Computed values

compound; symmetry; measured; method; constant-volume heat capacity at 50 K [J/(mol K)]; constant-volume heat capacity at 100 K [J/(mol K)]; constant-volume heat capacity at 200 K [J/(mol K)]; constant-volume heat capacity at 298 K [J/(mol K)]; constant-volume heat capacity at 600 K [J/(mol K)]; constant-volume heat capacity at 1000 K [J/(mol K)]
CoInF5; C2/c; -; r2SCAN+U; 34.3; 79.8; 128.8; 149.1; 167.3; 172.2
Sr3FeN3; P63/m; -; r2SCAN meta-GGA; 37.1; 84.0; 128.1; 147.0; 165.9; 171.5
beta-titanium tribromide (TiBr3); P63/mcm; TiBr3 (R-3): heat capacity = 101.7 J/(mol K) (298.15 K); r2SCAN+U+rVV10; 42.4; 71.6; 90.4; 95.2; 98.8; 99.2
Ba3Cu2O5; Immm; -; r2SCAN meta-GGA; 52; 123; 195; 221; 242; 247
calcium zinc phosphate (CaZn2(PO4)2); P-1; -; r2SCAN meta-GGA; 40; 100; 176; 220; 283; 308
CsPr(CO3)2; P-1; -; r2SCAN meta-GGA; 49; 97; 139; 163; 208; 231
Ca2Si5N8; Cc; -; r2SCAN meta-GGA; 18; 68; 158; 224; 318; 351
Sr5Bi2Te2S6; P-3m1; -; r2SCAN+rVV10; 136; 264; 339; 357; 370; 372
AuGeSiP3; Cm; -; r2SCAN meta-GGA; 34.2; 67.2; 111.0; 129.0; 144.0; 147.6
YTiSbO6; P-31c; -; r2SCAN meta-GGA; 21.6; 62.1; 128.7; 166.5; 207.0; 217.8
Ni2FeSe4; C2/m; -; r2SCAN meta-GGA; 53.2; 118.3; 156.8; 165.9; 172.2; 173.6
Sr2LaIrO6; R-3; -; r2SCAN meta-GGA; 51; 109; 178; 209; 238; 245
Ba7Zr(BO3)6; R-3; -; r2SCAN meta-GGA; 147; 307; 467; 557; 698; 755
LaMnN2; Pmmn; -; r2SCAN meta-GGA; 13.2; 37.6; 68.4; 82.4; 94.4; 98.0
LiSr2Fe2N3; C2/c; -; r2SCAN meta-GGA; 29.6; 78.4; 134.4; 161.6; 188.0; 195.2
BaCa2Y6O12; P-6; -; r2SCAN meta-GGA; 69; 195; 363; 437; 498; 514